| Compound | Symmetry | Method | Result |
|---|---|---|---|
| LaMn3Ni2 | P6/mmm | DFT-r2SCAN | cell volume V (Z = 1) 101.0 Å³; volume per atom 16.84 Å³ |
| Li3SiO3F | Cmc21 | DFT-r2SCAN | unit cell volume (Z = 4) 312.0 Å³ |
| SiGe | Cm | PET-OMat-S (machine-learned potential) | unit cell volume 526.9 Å³; number of formula units Z 12 |
| copper iron chromium oxide (CuFe4CrO8) | #12 | r²SCAN+U | unit cell volume (Z = 2) 294.6 Å³ |